Simulation summary

## Ba1 Cu2 Ni3 in P6/mmm
HSE12s results
unit cell volume: 93.61 Å³
number of atoms in the cell: 6

## Ge1 Ir1 Pt1 Si1 in P2₁/m
PET-OMat-S (machine-learned potential) results
unit cell volume: 125.5 Å³
number of formula units Z: 2

## Hf2 Rh1 in Fd3̄m
r2SCAN meta-GGA results
unit cell volume: 1863 Å³
number of atoms in the cell: 96

## Al1 Mo1 Pt2 in P4/mmm
SCAN+rVV10 results
unit cell volume: 56.95 Å³
number of atoms in the cell: 4

## Hf1 Ir2 Sc1 in Cmmm
r2SCAN meta-GGA results
unit cell volume: 136.5 Å³
number of formula units Z: 2

## BaMoO4 in P21/m
mBEEF results
unit cell volume (12 atoms): 215.8 Å³
volume per atom: 17.98 Å³

## rock-salt zirconium monocarbide in Fm3̄m
r2SCAN meta-GGA results
unit cell volume (Z = 4): 104.6 Å³
volume per atom: 13.07 Å³

## Cr3 Si1 Sr1 in Pmma
r2SCAN meta-GGA results
unit cell volume: 754.0 Å³
number of formula units Z: 8

## Au2 Ru3 Sc6 in Immm
GGA-PBEsol results
unit cell volume (Z = 2): 397.0 Å³
volume per atom: 18.05 Å³

## Hg1 Mg1 Se2 in I4̄2d
HSE06 hybrid DFT results
unit cell volume (16 atoms): 445.4 Å³

## Ca4 I12 Li1 Na1 Rb2 in C2/m
r2SCAN+rVV10 results
unit cell volume (80 atoms): 3370 Å³

## As1 Ir1 Te1 in P2₁/c
r2SCAN meta-GGA results
unit cell volume (Z = 4): 248.0 Å³
volume per atom: 20.67 Å³